DFT results

BaNb2O6 [Pbam] by N12 (remark: without LO-TO splitting) => highest-frequency Γ mode without LO–TO splitting 837 1/cm
Na$_{2}$Al$_{2}$O(BO$_{3}$)$_{2}$ [P$\bar{3}$1c, No. 163] by r2SCAN meta-GGA (remark: has imaginary modes) => ε$_{∞}$ 2.39, refractive index n 1.55, Δn 0.078, sub-gap reflectivity R 0.046, clamped-ion polarisability 11.6 Å³ per formula unit, frequency of the highest polar LO mode 1413 1/cm